Simulation summary

We ran r²SCAN on K2NiF4-type dicalcium silicate and found that its unit cell volume is 148.9 Å³, its number of formula units Z is 2 and its volume per atom is 10.63 Å³. We ran PET-OMat-S (machine-learned potential) on GeSiCSn [Pmm2] and found that its conventional cell volume (Z = 1) is 75.25 Å³.